Computed values

LiLaAg2 (R-3m) by DFT (PBEsol) -> volume of the unit cell (hexagonal axes, 12 atoms) 268.6 Å³, volume per atom 22.38 Å³
Ba4Pd11Cd2H2 (C2/m) by DFT (PBEsol) -> volume of the unit cell (Z = 2) 725.8 Å³, volume per atom 19.10 Å³
A15 Mo3Ge by DFT (r2SCAN) -> volume of the unit cell (Z = 2) 120.2 Å³
kesterite-type Cu2ZnGeTe4 by PET-OMat-S (machine-learned potential) -> volume of the unit cell (16 atoms) 448.1 Å³, volume per atom 28.00 Å³
Ba4CaTe5 (R-3m) by hybrid DFT (HSE06) -> volume of the unit cell (hexagonal axes) 1237 Å³, number of formula units Z 3
KAgHfSe2S (P2_1/m) by r2SCAN+rVV10 -> volume of the unit cell 292.0 Å³, number of formula units Z 2
MgPbO2 (P4mm) by PBE+D3(BJ) -> volume of the unit cell 67.09 Å³, number of atoms in the cell 4
Sc4AgNi2Zn (R-3m) by DFT (PBEsol) -> volume of the unit cell (hexagonal axes, Z = 3) 406.7 Å³
ZnSc2ZrN4 (I-4) by PET-MAD-S 1.6 (machine-learned potential) -> volume of the unit cell 225.0 Å³, number of formula units Z 2
BiAlIrO6 (P312) by hybrid DFT (HSE06) -> volume of the unit cell (Z = 1) 109.1 Å³, volume per atom 12.12 Å³
Sn2Te3 (C2/m) by rev-vdW-DF2 -> volume of the unit cell (Z = 2) 316.8 Å³
YSc2N3 (P2_1/m) by DFT (PBEsol) -> volume of the unit cell (Z = 2) 146.5 Å³